Computed values

| Formula | Symmetry | System | Method | Remark | Result |
|---|---|---|---|---|---|
| BeSiAsP | Cc | - | DD-r2SCANH with spin-orbit coupling | - | theoretical band gap Eg 1.79 eV |
| TlBa2SbO6 | Fm-3m | - | r2SCAN shifted to the HSE06 gap | - | absorption coefficient at 589 nm from direct transitions 5.8 per μm; ideal solar cell efficiency for a 0.5 μm thick absorber with direct absorption only 17.1 % |
| P6₃/mmc MoSe₂ (0001) with a P6/mmm YSi₂ (101̄0) overlayer | - | - | r2SCAN+rVV10 | this method failed a lab check: work of separation | work of separation per unit area 0.346 J/m2 |
| WMnB | Pmma | - | r2SCAN | - | partial DOS of W 5d states at EF per eV and W atom 0.46; partial DOS of Mn 3d states at EF per eV and Mn atom 0.75; partial DOS of B 2p states at EF per eV and B atom 0.078 |
| Rb₃YU₂Te₆ | C2/m | - | r2SCAN+rVV10 | - | mean net atomic charge of Rb from Bader analysis 0.78 e; mean net atomic charge of Y from Bader analysis 1.88 e; mean net atomic charge of U from Bader analysis 1.73 e; mean net atomic charge of Te from Bader analysis -1.28 e |
| AgFeZr₂F₁₁ | C2/m | - | r2SCAN+U | - | net magnetization 0.00 μ_B/atom |
| La₅RuSn₂ | Pbam | - | r2SCAN | - | real part of the dielectric function at 633 nm 4.4; imaginary dielectric function ε2(633 nm) 18 |
| CaMg₅As₄ | P3̄m1 | 300 K | r2SCAN | - | wavenumber below which modes carry 50% of the heat in a polycrystal with 100 nm grains 85 cm-1; wavenumber below which modes carry 90% of the heat in a polycrystal with 100 nm grains 184 cm-1 |
| FePtInO₅ | R3m | - | r2SCAN+U | - | cell volume per atom 11.9 Å³ per atom |
| Sr₂Pd₄P₃ | I4̄m2 | - | r2SCAN | - | interband contribution to ε2 at 3 eV 9.8; interband contribution to ε2 at 5 eV 4.8 |
| TiSiC₂ | P4̄m2 | -0.5% strain applied along the [110] axis | LDA | - | energy difference ΔE with respect to the unstrained lattice 0.095 meV atom⁻¹; uniaxial stress (+ tensile, − compressive) -0.368 GPa |
| B2 TiCo | - | - | r2SCAN | - | bare plasma frequency ωpl 4.70 eV; square root of the mean-square Fermi velocity 4.42 ×10⁵ m/s; product of electrical resistivity ρ and carrier mean free path λ 10.1 ×10⁻¹⁶ Ω m²; spin polarisation of the current 59 % |
| Hf₄ZrMo | C2/m | - | r2SCAN | - | interband contribution to ε2 at 3 eV 16; interband contribution to ε2 at 5 eV 9.4 |
| PdGa | P2₁3 | - | r2SCAN | - | Ga-site Vzz -5.89 ×10²¹ V/m²; asymmetry parameter η of the Ga EFG tensor 0.00; abs(CQ) for Ga 24.4 MHz; position of the highest-frequency peak in the gallium NQR spectrum 12.2 MHz |
| K3NaSi4 | P21/c | - | r2SCAN | - | average electron effective mass 0.82 mₑ |
| Ba₃SeS₂ | C2/c | - | r2SCAN+rVV10 | - | theoretical min. direct gap 2.53 eV |